Simulation summary

compound & space group & case & functional & density of states within about 0.2 eV of the Fermi level [states/eV per atom] & mean Fermi velocity [10⁵ m/s] \\
\hline
PdTe$_2$ & P$\bar{3}$m1 & at 1 GPa & PBE & 0.497 & 6.428 \\